DFT results

Bi(0001) bonded to Si-terminated CoSi(111) (FeSi type) / r2SCAN+rVV10 / work of separation W_sep 1.52 J m-2 / θc 0 degrees / equilibrium interface separation deq 1.53 Å
AlBN2 (space group Pm, No. 6), -1.5% (100) biaxial strain / LDA / atomic volume 9.0 Å³ per atom
H2SeO4 (space group P212121) / HSE06 / computed band gap 5.73 eV
Ba2La2Se5 (space group Cmce, No. 64) / r2SCAN+rVV10 / rms displacement of Se along the a axis at 298 K 0.100 Å / r.m.s. amplitude of vibration of selenium parallel to the b axis at 298 K 0.104 Å / rms displacement of Se along c at 298 K 0.101 Å